DFT results

At the r2SCAN level, RhSi15C16 (space group Cm) shows a cell volume V (64 atoms) of 672.6 Å³.
At the SevenNet-l3i5 (machine-learned potential) level, TiMnFe2Ir2Al2 (space group P-4m2) shows a volume of the conventional unit cell (8 atoms) of 104.1 Å³.
According to r2SCAN, KNaS2O7 (space group P-1) has a unit cell volume of 305.1 Å³, a number of atoms in the cell of 22 and a volume per atom of 13.87 Å³.
According to PBEsol, Ti2ZrSi3O12 (space group P1) has a unit cell volume of 293.5 Å³ and a number of atoms in the cell of 18.
At the r2SCAN level, Y2CaSe3 (space group Immm) shows a cell volume of 292.4 Å³ and a number of atoms in the cell of 12.
At the r2SCAN+D3(BJ)-ATM level, barium bismuth oxyborate (space group C2/m) shows a conventional cell volume of 432.0 Å³ and a number of formula units Z of 4.
According to r2SCAN+rVV10, ZrNi2Te3 (space group P21/m) has a unit cell volume (Z = 2) of 287.4 Å³.
According to optPBE-vdW, CrTe2 (space group Cmcm) has a unit cell volume of 315.1 Å³ and a number of atoms in the cell of 12.
At the r2SCAN level, SnPbMg2Se2Te2 (space group P3m1) shows a unit-cell volume (Z = 1) of 256.7 Å³.
At the r2SCAN level, IrCoGe2 (space group Pmn21) shows a unit cell volume (Z = 2) of 115.7 Å³ and a volume per atom of 14.46 Å³.
According to r2SCAN, Fe2WB4 (space group Immm) has a cell volume V (Z = 2) of 117.0 Å³.
According to rVV10, bcc Ar (space group Im-3m) (remark: doubtful: two programs disagree under rVV10) has a conventional cell volume (2 atoms) of 70.62 Å³.
At the MACE-MPA-0 (machine-learned potential) level, NiIr3 (space group R-3m) shows a volume of the unit cell (hexagonal axes) of 164.7 Å³, a number of formula units Z of 3 and a volume per atom of 13.72 Å³.
According to r2SCAN, CaLi2 (space group Fd-3m) has a volume of the conventional unit cell (Z = 8) of 683.5 Å³.
At the r2SCAN level, hexagonal SnPt shows a conventional cell volume of 81.19 Å³ and a number of atoms in the cell of 4.
According to optB86b-vdW, SnMgSrSe4 (space group Fdd2) has a unit cell volume of 6420 Å³ and a number of formula units Z of 32.